DFT results

compound & space group & case & method & remark & E_vac − E_F [eV] & experiment \\
\hline
YAgSi(10-10) slab & P-62m, No. 189 & Ag-terminated, with Si beneath & r²SCAN & - & 4.0 & - \\
Co2AlSi(110) slab & Fm-3m, No. 225 & Co2AlSi-terminated, with Co2AlSi beneath & r²SCAN & - & 4.8 & - \\
L12 TiPd3(110) slab & - & terminated by 2 Pd, with TiPd beneath & r²SCAN & - & 4.3 & - \\
NbGe(210) slab & P2_13, No. 198 & - & GGA-PBEsol & - & 4.4 & - \\
AuCu3-type YPd3(110) slab & - & terminated by 2 Pd, with YPd beneath & r²SCAN & - & 4.4 & - \\
YCu4As2 & P42/mnm & (100) surface, 3.7 Å film & r²SCAN & - & 4.2 & - \\
Ru2CoNi(11-20) slab & P-6m2, No. 187 & 6.5-Å-thick slab & HSE & doubtful & 4.2 & - \\
rutile ruthenium oxide(100) slab & - & 8.9-Å-thick slab & r²SCAN & - & 5.8 & RuO2 (tetragonal, P42/mnm): work function 5.2 eV \\